DFT results

Q: What does r²SCAN+rVV10 give for Bi2FeTb6 (P-62m, #189)?
A: The volume is 27.9 Å³/atom.